DFT results

When palladium gold arsenide (Pd<sub>3</sub>AuAs<sub>8</sub>) (#148) is calculated with r2SCAN, the plasma frequency ω<sub>p</sub> is 3.25 eV, the r.m.s. Fermi speed is 4.75 ×10⁵ m/s, the product of resistivity and mean free path is 24.4 ×10⁻¹⁶ Ω m², the smallest intraband plasma frequency is 3.16 eV, the largest intraband plasma frequency is 3.44 eV and the ρλ product along the best axis is 21.7 ×10⁻¹⁶ Ω m².
We ran r²SCAN+rVV10 on Tc3Se4F (P-1) and found that its F-site V<sub>zz</sub> is 13.3 ×10²¹ V/m² and its asymmetry parameter of the electric field gradient at F is 0.02.
When Pd2InGa (P4/mmm) is calculated with LDA, the volume is 15 A^3/atom.
We ran r²SCAN shifted to the HSE06 gap + SOC on potassium strontium protactinium telluride (K<sub>3</sub>Sr<sub>2</sub>PaTe<sub>6</sub>) (#12) and found that its refractive index at 589 nm for light polarized nearly perpendicular to the ab plane is 2.53, its RI at 589 nm (along b) is 2.71 and its index of refraction at 3° to the a-axis for a wavelength of 589 nm is 2.72.
When intermetallic BaAgAu<sub>2</sub> (#166) is calculated with r2SCAN, the average QTAIM atomic volume of Ba is 27.5 Å^3, the average QTAIM atomic volume of Ag is 22.1 Å^3 and the average QTAIM atomic volume of Au is 28.1 Å^3.
When RbMo3Te3 (P63/m) is calculated with r²SCAN+rVV10, the Im ε<sub>inter</sub> at ħω = 0.5 eV is 0.00, the Im ε<sub>inter</sub> at ħω = 0.75 eV is 0.19, the Im ε<sub>inter</sub> at ħω = 1 eV is 0.14, the Im ε<sub>inter</sub> at ħω = 1.25 eV is 2.5, the Im ε<sub>inter</sub> at ħω = 1.5 eV is 5.5 and the Im ε<sub>inter</sub> at ħω = 2 eV is 7.2.
When Y2Au2Ga3 (C2/m) is calculated with r2SCAN, the unscreened Drude plasma frequency ħω_p is 4.12 eV, the minimum unscreened plasma energy over polarizations is 3.64 eV, the lowest plasmon energy is 13.83 eV, the plasmonic figure of merit −ε′/ε″ at 633 nm is 0.16, the solar energy absorption of an opaque layer is 39 % and the daylight transmittance of a 10 nm film is 25 %.
We ran GW (G₀W₀@r²SCAN) on PbBi2S4 (R-3m) (-3% biaxial strain in the (0001) plane, other dimensions held) and found that its calculated direct band gap is 1.087 eV.
When aluminum tin sulfide (Al<sub>4</sub>SnS<sub>7</sub>) (#31) (at 600 K) is calculated with r2SCAN, the lattice contribution to the thermal conductivity along a within one grain of size 100 nm is 1.0 W m⁻¹ K⁻¹, the lattice thermal conductivity along the b axis within a single 100 nm grain is 1.2 W m⁻¹ K⁻¹ and the c-axis lattice thermal conductivity of a single 100 nm grain is 1.6 W m⁻¹ K⁻¹.
When Li2PdS (F-43m) is calculated with r2SCAN, the enthalpy of formation is -0.7 eV atom⁻¹.
When C<sub>15</sub>H<sub>6</sub>F<sub>4</sub>INO (#4) is calculated with r²SCAN + SOC, the SOC-induced valence-band spin splitting is 12 meV, the valence-band spin-splitting strength α<sub>v</sub> is 0.09 eV Å, the magnitude of the conduction-band spin splitting is 6 meV and the spin-splitting coefficient α for conduction electrons is 0.05 eV Å.
We ran r2SCAN on intermetallic PdBe<sub>2</sub> (#194) and found that its hyperbolic bandwidth is 0.00 eV, its C* value in CIELAB colour space is 2, its lightness L* is 79, its color coordinate a* is -1, its b* component in CIE L*a*b* color space is -2 and its plasma energy (minimum over polarisation directions) is 4.23 eV.